## KCo2O4 (space group P2_1/m)
r2SCAN+rVV10 results
volume of the unit cell: 167.7 Å³
number of formula units Z: 2

## MnIrCoGe (space group F-43m)
r²SCAN results
volume of the unit cell: 207.9 Å³
number of atoms in the cell: 16

## ordered Cd0.25Hg0.75Te (space group Pmn2_1)
PET-MAD-S 1.6 (machine-learned potential) results
volume of the unit cell (16 atoms): 567.8 Å³

## Sn3Se4 (space group C2/m)
r2SCAN+rVV10 results
volume of the unit cell: 384.9 Å³
number of atoms in the cell: 14

## selenium disulfide (space group C2)
r2SCAN+rVV10 results
volume of the unit cell (12 atoms): 304.7 Å³
volume per atom: 25.39 Å³

## TiRu4Si3 (space group Pmmm)
MACE-MPA-0 (machine-learned potential) results
volume of the unit cell (Z = 1): 103.5 Å³

## Ti3Ge (space group Pm-3n)
r²SCAN results
volume of the unit cell (8 atoms): 127.8 Å³
volume per atom: 15.98 Å³

## CaYb2O4 (space group Pnma)
r²SCAN results
volume of the unit cell (Z = 4): 370.2 Å³

## PrV4Mn4Co4 (space group I4/mmm)
GGA-PBE results
volume of the unit cell: 347.4 Å³
number of formula units Z: 2
volume per atom: 13.36 Å³

## GaAlP2 (space group P-4m2)
PET-MAD-S 1.6 (machine-learned potential) results
volume of the unit cell: 81.57 Å³
number of formula units Z: 1

## Ir2ZnGa (space group P4/mmm)
r²SCAN results
volume of the unit cell: 54.51 Å³
number of atoms in the cell: 4

## MgZnGe2O6 (space group R3)
MACE-MPA-0 (machine-learned potential) results
volume of the unit cell (hexagonal axes): 306.3 Å³
number of formula units Z: 3

## MoCrNiRh (space group Pmmm)
r²SCAN results
volume of the unit cell: 52.20 Å³
number of atoms in the cell: 4

## SiGe (space group Cm)
GFN1-xTB (tight binding) results
volume of the unit cell: 555.8 Å³
number of formula units Z: 12
volume per atom: 23.16 Å³

## Y2Cu4AlSi3 (space group P-4m2)
r²SCAN results
volume of the unit cell (10 atoms): 158.2 Å³

## Ni2RuInB (space group P4/mmm)
r²SCAN results
volume of the unit cell (5 atoms): 61.90 Å³